Computed values

| Crystal | Symmetry | Case | Functional | Remark | Result |
|---|---|---|---|---|---|
| Mg6ZnIn5 | P2/m, No. 10 | - | r²SCAN | - | volume 22 A^3/atom |
| Ba2ZnH6 | P-3m1, No. 164 | +2.4% (0001) biaxial strain | r2SCAN+D4 | without LO-TO splitting | ω_max(Γ) 1208 cm⁻¹ |
| Cu3PTe4 | Pmn21, No. 31 | - | r2SCAN+rVV10 | - | enthalpy of formation 0.0 eV atom⁻¹ |
| Pu5Ru3 | I4/mcm, No. 140 | - | r²SCAN | - | average Bader volume per Pu atom 21.3 Å³; average Bader volume per Ru atom 22.9 Å³ |
| BaSrAu4 | Immm, No. 71 | - | GGA-PBEsol | - | near-Fermi-level density of states (DOS, window half-width ≈ 0.2 eV) 0.308 states/eV per atom; Voigt–Reuss–Hill shear modulus 19.37 GPa; Hill-averaged Young's modulus 52.14 GPa; Hill-averaged Poisson ratio 0.346; vL (polycrystal) 2.756 km s⁻¹; speed of sound (shear waves, polycrystal) 1.338 km s⁻¹ |
| CaGa6 | P4/mmm | - | r²SCAN | - | mass per unit volume 5.483 g/cm^3; average distance from each atom to its closest neighbor 2.561 Å; a-axis length 4.250 Å; c-axis lattice parameter 7.685 Å; average nearest-neighbor distance at the 16-coordinate Ca site 3.309 Å |
| BaCu2HfS4 | I222, No. 23 | - | r²SCAN | - | lowest zone-center optical phonon frequency (negative if imaginary) 28.87 cm⁻¹; average ε∞ 5.890; directionally averaged long-wavelength refractive index 2.427 |
| Ba3Ca4Au4 | Immm | - | r²SCAN | - | interband ε2 at 0.5 eV 62; interband ε2 at 0.75 eV 44; interband ε2 at 1 eV 29; interband ε2 at 1.25 eV 23; interband ε2 at 1.5 eV 17; interband ε2 at 2 eV 8.2 |
| MgP2 | Cmce | electrons | HSE06+SOC | - | thermoelectric power at 300 K and a carrier density of 1e+18 cm⁻³ -291 μV K⁻¹; thermoelectric power at 300 K and a carrier density of 1e+19 cm⁻³ -121 μV K⁻¹; thermoelectric power at 300 K and a carrier density of 1e+20 cm⁻³ -52 μV K⁻¹ |
| BaSrCuSi | R3m, No. 160 | - | r2SCAN+rVV10 | - | number of electrons in occupied 5p states per Ba atom 6.0; band center ε_5p − EF of occupied Ba states -14.07 eV; number of electrons in occupied 3d states per Cu atom 9.8; band center ε_3d − EF of occupied Cu states -3.16 eV; number of electrons in occupied 3p states per Si atom 4.0; band center ε_3p − EF of occupied Si states -1.95 eV |
| Ca3SeC3 | P-6m2, No. 187 | ε_[0001] = -1.5%, uniaxial | GGA-PBEsol | - | lowest zone-center optical phonon frequency (negative if imaginary) 80.04 cm⁻¹ |
| CaP | P-62m, No. 189 | silicon-on-phosphorus substitution, 2e Wyckoff site, (x, y, z) = (0, 0, 0.3) | r2SCAN with HSE06 band edges | - | charge-state transition level (+/0) referenced to the VBM 0.17 eV; charge-state transition level (+/0) under the CBM 0.83 eV; charge-state transition level (0/−) referenced to the VBM 0.58 eV; charge-state transition level (0/−) under the CBM 0.43 eV |
| Sr2F5 | Ibam, No. 72 | - | r²SCAN | - | strontium electric field gradient (Vzz) 3.60 ×10²¹ V/m²; (Vxx − Vyy)/Vzz at the Sr site 0.30; abs(CQ) for Sr 26.6 MHz; highest zero-field quadrupole resonance frequency of the Sr nuclei 4.40 MHz |
| WMoS4 | P-6m2, No. 187 | rhenium-on-molybdenum substitution | DD-RSH-CAM | - | charge-state transition level (+/0) referenced to the VBM 0.86 eV; charge-state transition level (+/0) under the CBM 0.56 eV |
| AsOF3 | P1, No. 1 | - | r2SCAN and r2SCAN+rVV10 | - | largest component of the Pockels tensor 3.04 pm/V; largest EO figure of merit n³r 12.3 pm/V; highest n³r normalized by the relative permittivity in the field direction 2.15 pm/V |
| Al2Ge2O7 | C2/c | holes | r2SCAN+SOC | The holes are so heavy that they may hop rather than move in bands, which the calculation assumes | thermoelectric power at 600 K and a carrier density of 1e+18 cm⁻³ 804 μV K⁻¹; thermoelectric power at 600 K and a carrier density of 1e+19 cm⁻³ 606 μV K⁻¹; thermoelectric power at 600 K and a carrier density of 1e+20 cm⁻³ 408 μV K⁻¹; thermoelectric power at 600 K and a carrier density of 1e+21 cm⁻³ 214 μV K⁻¹ |
| TiW2TaC4 | P2/m, No. 10 | - | r²SCAN | - | enthalpy of formation -0.4 eV atom⁻¹ |
| TiNbAlN | P-6m2, No. 187 | - | MS2 | - | volume 14 A^3/atom |
| ScGa2Al3 | P-4m2, No. 115 | - | HSE06 | - | lowest zone-center optical phonon frequency (negative if imaginary) 76.27 cm⁻¹ |
| Sc2IrNi2Pt | P1 | - | r²SCAN | - | calculated band-gap energy 0.0 eV |
| NaTaMoO6 | Cc, No. 9 | - | HSE06 | - | calculated smallest direct gap 3.59 eV; mass per unit volume 5.11 g/cm^3 |
| FeTi2O2(PO4)2 | P21/c, No. 14 | - | HSE06 | - | calculated smallest direct gap 2.67 eV |
| VGaAl2 | I-4m2, No. 119 | - | r2SCAN+rVV10 | - | volume 14 A^3/atom |
| HgSnSe | R3m, No. 160 | - | r2SCAN+rVV10 | - | E_above_hull 193 meV/atom; cohesion energy 2.43 eV atom⁻¹; mass per unit volume 6.27 g/cm^3; spin-orbit-corrected formation energy per atom -0.095 eV atom⁻¹ |